Simulation summary

## Mg₂CaF₆ (space group C2/m, monoclinic)
DFT-r2SCAN results
mean on-site force constant Φii of Ca: 134 N/m
mean on-site force constant Φii of Mg: 215 N/m
mean on-site force constant Φii of F: 117 N/m

## CsCuAuBr6 (space group P1)
r2SCAN+rVV10 results
computed E_gap: 0.80 eV

## Mn2GeS4 (space group Pnma), (110) surface, ending in half a plane of Mn over 2 S, GeS2, Mn, half a plane of Mn and Mn
DFT-r2SCAN results
depth of empty surface states below the conduction band minimum: 0.46 eV
isotropic surface stress f (tensile positive): -0.4 N/m

## AgAuZr₂ (space group Pmmm, orthorhombic)
DFT-r2SCAN results
computed E_gap: 0.00 eV

## GaN (gallium mononitride) (space group R3m, rhombohedral), ε_biax = +1.6% in the (0001) plane
Tersoff (force field) results
elastic strain energy: 7.502 meV per atom
average in-plane stress (tensile positive): 6.440 GPa

## WLa₂O₆ (space group P2₁/c, monoclinic)
DFT-r2SCAN results
lanthanum 5d occupation number per atom: 1.1
normalized first moment of the occupied La 5d projected density of states about the VBM: -2.53 eV
lanthanum 4f occupation number per atom: 0.2
normalized first moment of the occupied La 4f projected density of states about the VBM: -1.51 eV
tungsten 5d occupation number per atom: 3.0
normalized first moment of the occupied W 5d projected density of states about the VBM: -3.97 eV

## Sc₅Ge₁.₅Ga₁.₅ (space group P6₃/mcm, hexagonal), random alloy
DFT-r2SCAN results
ΔHf: -0.76 eV per atom

## rhombohedral Bi₂Te₂S (0001) grown on trigonal CaMg₂As₂ (0001)
r2SCAN+rVV10 results
separation work: 0.475 J m-2
shortest distance across the interface: 2.96 Å
interface dipole: 0.468 eV

## ordered Hf₀.₅Zr₀.₅O₂ (space group Pc, monoclinic), F_O–Oᵢ center, ordered mixed crystal
PBE0 results
remark: F_O–O_i(-1) has rearranged away from the named sites; the host may rearrange around F_O–O_i(-3)
trap level Et − Ev (3−/−): 5.64 eV

## Hf5BN4 (space group I4/m), at 1.5 GPa
DFT-r2SCAN results
average DOS within approximately ±0.2 eV of the Fermi level: 0.242 states/eV per atom

## NaCl-type stannous telluride
DFT-HSE06 results
computed min. direct gap: 0.17 eV
computed energy gap including spin-orbit interaction: 0.07 eV
computed minimum vertical band gap in the presence of SOC: 0.07 eV
observed: band gap = 0.18 eV (NaCl type, at L), band gap = 0.18 eV (NaCl type, 300 K)

## Ag2Al2TeS3 (space group C2), electrons
r2SCAN + spin-orbit coupling results
Seebeck coefficient at 900 K and a carrier concentration of 1e+18 cm⁻³: -454 uV/K
Seebeck coefficient at 900 K and a carrier concentration of 1e+19 cm⁻³: -260 uV/K
Seebeck coefficient at 900 K and a carrier concentration of 1e+20 cm⁻³: -102 uV/K

## InLaS₃ (space group Cmc2₁, orthorhombic)
r2SCAN+D3(BJ) results
crystallographic density Dx: 4.123 g/cm3
average nearest-neighbour interatomic distance: 2.537 Å
unit-cell parameter a: 4.210 Å
length of lattice vector b: 19.80 Å
unit-cell edge length c: 6.764 Å
avg. NN distance at the La site (6 neighbors): 2.880 Å
observed: InLaS3 (orthorhombic, Pbam): density = 4.71 g/cm³ (X-ray density)

## AgMgP (space group P4/nmm, tetragonal)
BEEF-vdW results
cell volume per atom: 18.2 Å^3/atom

## RbAs (space group P2₁2₁2₁, orthorhombic)
r2SCAN+rVV10 results
shear modulus: 8.5 GPa
E: 22.1 GPa
Poisson ratio: 0.30
crystallographic density Dx: 3.94 g/cm3
bulk modulus (K): 18.2 GPa
universal elastic anisotropy (AU): 0.86

## Ni₆Y₁₂P (space group Im-3, cubic)
DFT-r2SCAN results
imaginary part of the interband dielectric function at 3 eV: 14
imaginary part of the interband dielectric function at 5 eV: 5.3